Calculated properties

Compound  Space group  System  Functional  Remark  Result
NaPaOSe2  Cmcm  -  DFT (r2SCAN)  -  occupation n_6d per Pa atom 2.0; Pa 6d-band center vs. VBM (occupied states) -3.64 eV; occupation n_5f per Pa atom 1.6; Pa 5f-band center vs. VBM (occupied states) -2.19 eV; occupation n_2p per O atom 4.5; O 2p-band center vs. VBM (occupied states) -4.19 eV
Ca3NbO6  P21/c  -  DFT (r2SCAN)  -  magnetic moment per atom 0.10 μB/atom
rhombohedral Ti8C4N3O  R-3m  neutral interstitial O, 32-atom cell  DFT (LDA)  -  density of states within about 0.4 eV of the Fermi energy 0.336 states/eV per atom
hexagonal SrCuSb (strontium copper antimonide)  P63/mmc  Sn at the Sb position, in the growth that favours it most  r2SCAN+rVV10 with HSE06 band edges  -  defect formation energy ΔH_D,q (q = 0, E_F = E_V) 0.09 eV; defect formation energy ΔH_D,q (q = -1, E_F = E_V) 0.10 eV
monoclinic Am(HF)(BF4)2F  P21/m  -  hybrid DFT (HSE06)  -  calculated smallest direct gap 3.50 eV
hexagonal Ti-Ru-Al compound Ti2RuAl3  P63/mmc  -  DFT (r2SCAN)  -  imaginary dielectric function ε_2 (interband only) at 3 eV 12; imaginary dielectric function ε_2 (interband only) at 5 eV 9.3
monoclinic Na2UHf2Te6 (sodium uranium hafnium telluride)  C2/m  -  r2SCAN+rVV10  -  average Bader volume of Na 9.9 Å³; average Bader volume of U 23.4 Å³; average Bader volume of Hf 15.6 Å³; average Bader volume of Te 44.2 Å³
rhombohedral Sr-Au-In-Al compound SrAu4In2Al  R-3m  -  DFT (r2SCAN)  -  imaginary dielectric function ε_2 (interband only) at 0.5 eV 52; imaginary dielectric function ε_2 (interband only) at 0.75 eV 60; imaginary dielectric function ε_2 (interband only) at 1 eV 46; imaginary dielectric function ε_2 (interband only) at 1.25 eV 26; imaginary dielectric function ε_2 (interband only) at 1.5 eV 26; imaginary dielectric function ε_2 (interband only) at 2 eV 22
Y2CuGa2  C2/m  -  DFT (r2SCAN)  -  46 component of the elastic stiffness tensor in Voigt notation 5.8 GPa
cubic Ti-W compound TiW3  Fm-3m  Ti–W exchange defect, charge: 0  DFT (r2SCAN)  -  ΔE for site exchange of a nearby atom pair -0.18 eV
monoclinic Na3In2GaO6 (sodium indium gallium oxide)  C2/m  -  hybrid DFT (HSE06)  -  calculated smallest direct gap 3.99 eV; calculated band-gap energy (incl. SOC) 3.90 eV
Sc10Sb3Te3  P-62m  I substituting for Te, 1 in 6  AM05  doubtful: it includes the strain energy of another functional's geometry  substitution energy E_sub 1.50 eV
rhombohedral RbK2Cu3P2 (rubidium potassium copper phosphide)  R-3m  -  PET-MAD-S 1.6 (machine-learned potential)  -  enthalpy of formation -0.43 eV/atom
4H-SiC  -  complex of P at the Si position and vanadium at the Si position  DFT (r2SCAN)  at or just beyond a band edge in HSE06  acceptor level (0/-1) above E_v 2.80 eV
monoclinic Fr2Na2IrO4 (francium sodium iridium oxide)  C2/m  -  DFT (r2SCAN)  -  occupation n_5d per Ir atom 6.7; Ir 5d-band center vs. VBM (occupied states) -3.81 eV; occupation n_2p per O atom 5.1; O 2p-band center vs. VBM (occupied states) -3.05 eV
trigonal Y4In2CN  P-3m1  -  DFT (r2SCAN)  -  bare intraband plasma frequency ħω_p 3.65 eV; minimum Drude plasma frequency over polarization directions 0.65 eV; lowest plasmon energy 12.53 eV; solar absorptivity of the opaque material 49 %; visible light transmission (VLT) through a 10 nm film 38 %; hyperbolic bandwidth 0.02 eV
tetragonal Na3MoO4Cl  P4/nmm  -  DFT (r2SCAN)  -  largest phonon frequency in the Brillouin zone 920 cm-1; highest Γ-point LO phonon wavenumber 920 cm-1; phonon band centre 295 cm-1; first-moment Debye temperature 567 K; largest phonon DOS gap 426 cm-1; zero-point vibrational energy 54.9 meV atom⁻¹
orthorhombic Ba-Al compound BaAl2  Imma  -  DFT (r2SCAN)  -  L* (CIELAB colour) 80; CIELAB red-green coordinate a* 0.00; CIE 1976 b* coordinate -4; chroma (C*_ab) 4
orthorhombic Sb2TeSe5  Cmcm  -  r2SCAN+rVV10  -  PDOS(E_F) of antimony 5s orbitals per eV per atom of Sb 0.057; PDOS(E_F) of antimony 5p orbitals per eV per atom of Sb 0.058; PDOS(E_F) of tellurium 5s orbitals per eV per atom of Te 0.012; PDOS(E_F) of tellurium 5p orbitals per eV per atom of Te 0.20; PDOS(E_F) of selenium 4p orbitals per eV per atom of Se 0.16
tetragonal Nb-Ga compound Nb2Ga5  P4/mbm  -  DFT (r2SCAN)  metallic, and in good metals electrons carry most of the heat  K/G 1.43; longitudinal sound velocity 5.60 km s⁻¹; sound velocity v_T (shear mode) 3.37 km s⁻¹; Debye velocity 3.73 km s⁻¹; Debye temperature T_D 431 K; glass limit of κ_lat 1.0 W/m-K
orthorhombic LaNdAl2O6 (lanthanum neodymium aluminum oxide)  Imm2  -  DFT (r2SCAN)  4f levels left out  convex hull distance ΔE_hull 3 meV atom⁻¹; crystallographic density D_x 6.68 g/cc
tetragonal Zn4BeS5 (zinc beryllium sulfide)  I-4m2  at 300 K  DFT (r2SCAN)  -  lattice thermal conductivity κ_L of an individual 100 nm crystallite along the a axis 8.5 W/m-K; phonon thermal conductivity in the b direction inside one 100 nm grain 8.5 W/m-K; c-axis lattice thermal conductivity of a single 100 nm grain 4.1 W/m-K
tetragonal AuGaSe2 (gold gallium selenide)  P42/m  -  HSE06+BSE  -  lowest direct exciton binding energy 0.694 eV; excitation energy of the lowest-lying bright excitonic state 3.250 eV; optical reflectivity at a wavelength of 589 nm 17.80 %; 589 nm refractive index 2.459
Pd6Au2Si  Amm2  -  DFT (r2SCAN)  -  volume-normalised absorption cross-section of a small spherical particle in water over 400–700 nm 19 μm²/μm³; volume-normalised absorption cross-section of a small spherical particle in water over 700–1350 nm 4.8 μm²/μm³